Computed values

Within DFT-r2SCAN, ordered CaAl0.5Ga0.5SnH (P3m1) is found to have a hole effective mass (harmonic mean over directions) of 0.131 m₀. ordered In0.5Al0.25Ga0.25S (P1) was studied in DFT-PBEsol, where its hole effective mass (harmonic mean over directions) equals 0.304 m₀, its modulus of rigidity (Hill average) equals 14.44 GPa, its Hill-averaged Young's modulus equals 35.82 GPa, its polycrystalline Poisson's ratio ν (Hill average) equals 0.240 and its polycrystalline longitudinal elastic wave velocity vl equals 3.252 km/s. Within r2SCAN+D3(BJ), K4Se3S (P3m1) is found to have a hole effective mass (harmonic mean over directions) of 0.953 m₀, a frequency of the highest optical mode at Γ in the computed cell of 359.5 cm-1 and an energy of mixing ΔE_mix (reference states: KS and KSe, both in space group P63/mmc) of 4.914 meV per atom. Within TASK, C4S6 (P21/c) ((010) biaxial strain, ε = -2%) is found to have a hole effective mass (harmonic mean over directions) of 2.471 m₀. Within optB88-vdW, VNbO5 (P4/nmm) (uniaxially strained by +0.75% along [100]) is found to have a hole effective mass (harmonic mean over directions) of 2.236 m₀, an elastic strain energy of 0.322 meV per atom and a uniaxial stress (+ tensile, − compressive) of 1.025 GPa. Within DFT-PBEsol, CsBe4As3 (P4/mmm) is found to have a hole effective mass (harmonic mean over directions) of 0.245 m₀. MgHCl (P63/mmc) (+2.25% biaxial strain parallel to (11-20), zero out-of-plane strain) was studied in DFT-PBEsol, where its hole effective mass (harmonic mean over directions) equals 0.799 m₀, its elastic strain energy equals 3.744 meV per atom and its mean in-plane normal stress in the tension-positive convention equals 1.682 GPa. LaMoN3 (P21/m) was studied in DFT-PBEsol (remark: doubtful), where its hole effective mass (harmonic mean over directions) equals 1.350 m₀.